Computed values

AlLiS4Si (I-4, #82) was studied in HSEsol, where its unit cell volume equals 282.2 Å³ and its number of atoms in the cell equals 14.
Within DFT (r2SCAN), Al3Cr4GaMg4S16 (P2/m, #10) is found to have a conventional cell volume of 529.5 Å³ and a number of formula units Z of 1.
InGaBi2 (I-42d) was studied in DFT (r2SCAN), where its unit-cell volume (16 atoms) equals 563.2 Å³.
C10H6Cl2N2S2 (P-1) was studied in HSE06+D3, where its conventional cell volume (Z = 2) equals 572.4 Å³.
HP3-S2Si was studied in SOGGA11, where its unit cell volume (12 atoms) equals 318.0 Å³.
GeLaNO2 (Pmma, #51) was studied in MACE-MPA-0 (machine-learned potential), where its conventional cell volume equals 119.7 Å³ and its number of atoms in the cell equals 10.
Within CHGNet 0.3.0+D3(BJ) (machine-learned potential), Ca2ScSbO6 (I4/m) is found to have a unit cell volume of 248.2 Å³ and a number of formula units Z of 2.
Within PET-OMat-S (machine-learned potential), AsCo3Mn3PSb (P-6, #174) is found to have a unit cell volume (Z = 1) of 119.4 Å³.
the sodium niobium oxide Na2Nb4O11 (P1, #1) was studied in r2SCANh, where its volume of the conventional unit cell (17 atoms) equals 205.5 Å³.
Cs2PSbSn2 (P3m1, #156) was studied in SOGGA11, where its volume of the conventional unit cell equals 242.9 Å³, its number of formula units Z equals 1 and its volume per atom equals 40.48 Å³.
Within r2SCAN+rVV10, C18H10Cd2N4O12 (C2/m, #12) is found to have a volume of the unit cell of 952.2 Å³, a number of atoms in the cell of 92 and a volume per atom of 10.35 Å³.
Within PET-OMat-S (machine-learned potential), CHf4In2N (P-3m1, #164) is found to have a cell volume V of 139.0 Å³ and a number of atoms in the cell of 8.
Within DFT (r2SCAN), the zirconium manganese oxide Zr3MnO (Pm-3m, #221) is found to have a volume of the unit cell (Z = 1) of 88.03 Å³.
TaNi (P4/nmm) was studied in r2SCAN+SOC, where its unit-cell volume (Z = 2) equals 56.95 Å³.
CdTe5 (P2/m) was studied in OFR2, where its unit cell volume equals 183.5 Å³, its number of formula units Z equals 1 and its volume per atom equals 30.59 Å³.
intermetallic TiCoAl2 (P4/mmm, #123) was studied in EAM (force field), where its volume of the unit cell equals 61.37 Å³, its number of formula units Z equals 1 and its volume per atom equals 15.34 Å³.
intermetallic YMn2Sn2 (I4/mmm, #139) was studied in DFT-PBEsol (remark: not the ground state), where its conventional cell volume (10 atoms) equals 197.7 Å³ and its volume per atom equals 19.77 Å³.
Within DFT (r2SCAN), rutile HfO2 is found to have a cell volume V of 74.39 Å³ and a number of formula units Z of 2.
Within DFT (r2SCAN), simple cubic Bi (Pm-3m) is found to have a conventional cell volume of 34.48 Å³, a number of atoms in the cell of 1 and a volume per atom of 34.48 Å³.
C5CrNbSi3 (P3m1, #156) was studied in DFT-PBEsol, where its unit cell volume (10 atoms) equals 110.7 Å³.
FeO6RuSb2 (R3, #146) was studied in CHGNet 0.3.0 (machine-learned potential), where its volume of the unit cell (hexagonal axes) equals 410.8 Å³ and its number of formula units Z equals 3.
Within vdW-DF2, BiSb3P4S4 (P1) is found to have a unit cell volume of 372.0 Å³ and a number of atoms in the cell of 12.
the zirconium carbide Zr7C6 (C2/m, #12) was studied in DFT (r2SCAN), where its unit cell volume (Z = 2) equals 367.9 Å³ and its volume per atom equals 14.15 Å³.
AsNiO3 (P1, #1) was studied in DFT (r2SCAN), where its volume of the unit cell (10 atoms) equals 118.5 Å³.